ZrO2 (Pca21, no. 29), free carriers (electrons)
functional: r2SCAN+SOC
Seebeck coefficient at 600 K and a carrier concentration of 1e+18 cm⁻³: -821 μV/K
Seebeck coefficient at 600 K and a carrier concentration of 1e+19 cm⁻³: -623 μV/K
Seebeck coefficient at 600 K and a carrier concentration of 1e+20 cm⁻³: -425 μV/K
Seebeck coefficient at 600 K and a carrier concentration of 1e+21 cm⁻³: -229 μV/K